Computed values

formula & symmetry & system & method & remark & result \\
\hline
Mg2TaN3 & C2/c & holes & r2SCAN+SOC & - & maximum PF/τ at 300 K 3.7 ×10¹⁰ W/(m K² s); maximum PF/τ at 600 K 12 ×10¹⁰ W/(m K² s); maximum PF/τ at 900 K 26 ×10¹⁰ W/(m K² s) \\
GdO₅Ti₂ & #55 & - & r2SCAN+U & - & Gd-site V_zz 14.1 ×10²¹ V/m²; EFG asymmetry (Gd) 0.99; abs(C_Q) for Gd 433 MHz; highest-frequency Gd NQR line 249 MHz \\
MoTa₂W₃ & #65 & - & r²SCAN & - & shortest W–Mo distance 2.74 angstrom; shortest Ta–W distance 2.76 angstrom \\
Ba2MgIn3 & Fmmm & - & r²SCAN & - & n(Ba 5p) per atom summed over filled states 6.0; occupied Ba 5p band center relative to the Fermi level -13.96 eV; n(In 5s) per atom summed over filled states 1.4; occupied In 5s band center relative to the Fermi level -5.39 eV; n(In 5p) per atom summed over filled states 2.8; occupied In 5p band center relative to the Fermi level -1.63 eV \\
CsS₂Ti & #40 & - & r2SCAN+rVV10 & - & computed E_gap 0.89 eV \\
AlRh₂Sr₂ & #71 & - & r²SCAN & - & reflectance at 450 nm 43 %; reflectance at 550 nm 45 %; reflectance at 633 nm 47 %; reflectance at 650 nm 48 % \\
scacchite (Cl₂Mn) & #166 & - & r2SCAN+U+rVV10 & - & vibrational free energy at 50 K 31 meV atom⁻¹; vibrational free energy at 100 K 27 meV atom⁻¹; vibrational free energy at 200 K 8 meV atom⁻¹; vibrational free energy at 298 K -22 meV atom⁻¹; vibrational free energy at 600 K -156 meV atom⁻¹; vibrational free energy at 1000 K -393 meV atom⁻¹ \\
Cs4ZnBeSn2Te8 & P42/nnm & - & HSE06 & - & computed E_gap 1.21 eV \\
CaF2 & Fm-3m & F vacancy & HSE06 & - & zero-phonon line for hole capture in charge state 0 7.61 eV; Franck–Condon relaxation energy on hole trapping by the 0 charge state 1.95 eV; avg. phonon energy (h⁺ capture at q = 0) 38 meV; lower limit on the Huang–Rhys factor for hole capture by a center of charge 0 50.8; classical hole capture barrier from the configuration coordinate diagram (initial charge 0) 4.11 eV; photoluminescence peak energy for radiative recombination of a valence-band hole with the defect in charge state 0 5.66 eV \\
BaHf(BO3)2 & R-3c & Si on B's site & r2SCAN with HSE06 band edges & - & emission FWHM at 300 K for hole capture in charge state 0 0.87 eV \\
Ca3AgAu2 & Cmmm & - & r²SCAN & - & worst-axis ρ_0λ 10.1 ×10⁻¹⁶ Ω m² \\
Ag4Al3 & Immm & +1% biaxial strain in the (001) plane & PET-MAD-S 1.6 (machine-learned potential) & without LO-TO splitting & ω_max(Γ) 271 cm-1 \\
RuSe2 & Pa-3 & interstitial H, in the growth that favours it most & r2SCAN with HSE06 band edges & - & formation energy with the Fermi level at midgap 1.07 eV \\
La3YSe6 & R-3 & - & r2SCAN+rVV10 & - & electron effective mass 2.80 m0 \\
LuOSn & #129 & - & r²SCAN & - & atomic volume 19.2 Å³/atom \\
α-GeTe & - & Te-site I & HSE06 & further charges may be stable & charge-state transition level (0/+1) referenced to the VBM 0.73 eV; charge-state transition level (0/+1) under the CBM 0.00 eV \\
CaZn₂ & #74 & - & r²SCAN & without LO-TO splitting & ω_max(Γ) 199 cm-1 \\
Ag₂CrF₇ & #15 & - & r2SCAN+U & - & saturation magnetic polarisation J_s 0.094 T \\
EuCO3 & Pnma & at 300 K & r²SCAN & - & wavenumber below which vibrational modes carry 50% of the heat current 48 cm-1 \\
BBaBrO₃Pb & #143 & biaxially strained by -2.4% in the (0001) plane & MACE-MPA-0 (machine-learned potential) & - & atomic volume 24.1 Å³/atom \\
CdHgMg₂S₄ & #121 & - & r²SCAN & - & bulk elastic modulus 59 GPa \\
Au₃Mn₃Pd₂ & #189 & - & r²SCAN & - & DOS at E_F with SOC 0.28 per eV per atom \\
AlCr₂O₆Sc & #146 & -0.8% [0001] uniaxial strain & r²SCAN & - & atomic volume 9.8 Å³/atom \\
Ba4Cu3SnO9 & Pm-3n & - & r²SCAN & - & E_above_hull 35 meV atom⁻¹; atomisation energy per atom 4.87 eV/atom; crystal density 6.56 g/cm3; E_form (SOC) -2.007 eV/atom \\
Ho₂K₃Se₆Y & #12 & - & r2SCAN+rVV10 shifted to the HSE06 gap & 4f levels left out & direct-transition absorption onset at α = 1 × 10⁴ cm⁻¹ 3.59 eV; computed E_onset − E_g 0.85 eV; direct-transition absorption onset at α = 10 × 10⁴ cm⁻¹ 3.68 eV; absorption coefficient at 589 nm from direct transitions 0.00 per μm; theoretical maximum power conversion efficiency of a 0.5 μm thick solar cell from direct absorption 0.7 % \\
LaPtSb & #216 & - & TASK & - & hole effective mass (harmonic mean over directions) 0.061 m0 \\
CuPdY & #187 & - & r²SCAN & - & atomic volume 19.2 Å³/atom \\
Br₆Mn₁₅O₂₀ & #225 & calculated at 600 K & r2SCAN+U & These force constants put the top of the spectrum at 667 cm⁻¹, where frozen waves give 708, so the fit is doubtful & size of cubic forces relative to harmonic forces in per cent for classical thermal motion 21; 100 × τ_4ph⁻¹/τ_total⁻¹ for heat-carrying modes 8; percentage contribution of tunneling to thermal conductivity 19 \\
C₄H₅O₄NS & #2 & - & r2SCAN+rVV10 & - & band-gap shift per unit pressure -146 meV/GPa; computed V(dE_g/dV) 1.93 eV; computed direct-gap volume deformation potential a_V 1.50 eV; bulk modulus B 13.3 GPa \\
AlGePt & #216 & - & HSE06 & doubtful & electronic density of states near the Fermi level (within about 0.4 eV) 0.355 states/eV per atom \\
NaSi₂ & #164 & - & optB86b-vdW & - & magnetic moment per atom 0.00 μB/atom \\
Cr₂Na₂Te₆V & #12 & - & r2SCAN+rVV10 & - & computed E_gap 0.00 eV \\